DFT results

Compound, Symmetry, Functional, Result
Ti3Cu4Ga4, Immm, DFT-r2SCAN, "electrons per atom (filled shells, Ga 4p) 2.7; band centre from the Fermi level (filled shells, Ga 4p) -3.38 eV"
Sc₄TiPd₅ intermetallic, P4/mmm, DFT-r2SCAN, "electrons per atom (filled shells, Sc 3d) 1.7; band centre from the Fermi level (filled shells, Sc 3d) -2.43 eV; electrons per atom (filled shells, Ti 3d) 2.8; band centre from the Fermi level (filled shells, Ti 3d) -2.01 eV; electrons per atom (filled shells, Pd 4d) 9.3; band centre from the Fermi level (filled shells, Pd 4d) -3.75 eV"